First-principles data

[r²SCAN+rVV10 with HSE06 band edges] ordered Mg0.5Hg0.5Se [No. 115], lanthanum substitutional on mercury: (+/0) donor level above the valence band = 1.50 eV, (+/0) donor level below the conduction band = 0.01 eV
[DD-RSH-CAM] Ba2O6SbSc [No. 225], nitrogen substitutional on oxygen: (+/0) donor level above the valence band = 2.28 eV, (+/0) donor level below the conduction band = 4.57 eV, (0/-) acceptor level above the valence band = 3.21 eV, (0/-) acceptor level below the conduction band = 3.64 eV
[DFT (r2SCAN)] α-quartz O2Si, carbon-vacancy pair (C_O–V_O) (remark: C_O–v_O(-1) has rearranged away from the named sites; C_O–v_O(-2) has rearranged away from the named sites): (-/2-) double acceptor level above the valence band = 5.46 eV
[DFT (r2SCAN)] bixbyite In2O3 [Ia-3], Mo on In's site next to Zn on In's site (remark: at or just beyond a band edge in HSE06): (+/0) donor level above the valence band = 2.16 eV
[PBE0] wurtzite AlN [P63mc], Hf on Al's site next to a vacancy of N: (3+/2+) triple donor level above the valence band = 0.83 eV, (2+/+) double donor level above the valence band = 3.20 eV, (+/0) donor level above the valence band = 3.72 eV, (0/-) acceptor level above the valence band = 4.67 eV, (-/2-) double acceptor level above the valence band = 5.23 eV
[r²SCAN with HSE06 band edges] BaF4Mg [No. 36], iron substitutional on magnesium: (0/-) acceptor level above the valence band = 8.12 eV, (0/-) acceptor level below the conduction band = 1.19 eV, (-/3-) transition level above the valence band = 8.39 eV
[r²SCAN with HSE06 band edges] Ca5S6Sr [No. 12], calcium vacancy, on the 4g position, fractional coordinates 0, 0.33, 0: (2+/-) transition level above the valence band = 0.65 eV, (2+/-) transition level below the conduction band = 2.78 eV, (-/2-) double acceptor level above the valence band = 0.85 eV, (-/2-) double acceptor level below the conduction band = 2.58 eV
[hybrid DFT (HSE06)] Ca3AlP3 [Pnma], Al vacancy: (2-/3-) triple acceptor level above the valence band = 0.78 eV, (2-/3-) triple acceptor level below the conduction band = 0.78 eV